Calculated properties

formula	space group	case	functional	computed E_gap [eV]
zinc tin tantalum nitride Zn15SnTa8N24	P1	-	DFT-HSE06	1.61
rubidium thallium indium selenide RbTlIn2Se4	P4/nbm	-	r²SCAN+rVV10	1.77
LiCdInSe3	Cm	+2% biaxial strain in the (010) plane	HSEsol	1.79
lanthanum cobalt antimonide LaCoSb2	P4/nmm	(100) surface plane, 6.5 Å film	DFT-PBEsol	0.00
Ge2SeTe	-	sheet	DFT-HSE06	1.33
MgLa4Ga	P4/mmm	-	DFT-PBEsol	0.00
SnGe2O4	P42/mbc	-	DFT-HSE06	2.63
Au-Pt-Zn compound AuPt2Zn	I-4m2	-2% biaxial strain in the (001) plane	DFT-PBEsol	0.00
Ba2Pd	R-3m	-	DFT-r2SCAN	0.00
Cs4CdCl6	R-3c	-	DFT-HSE06	5.45
NaBH4	P42/nmc	-	DFT-HSE06	7.62
NbSI2	C2	-	DFT-PBEsol	0.62
Co2Pt2Rh3	R3m	-	PBEsol+DMFT	0.00
silver phosphide AgP2	P21/c	+1% biaxial strain in the (100) plane	GW (G0W0 from r²SCAN)	1.14
Mg3TeSe2	Immm	-2% biaxial strain in the (010) plane	DFT-HSE06	1.46
ordered Hf0.5Zr0.5O2	I-4m2	at 7.5 GPa	WC	4.06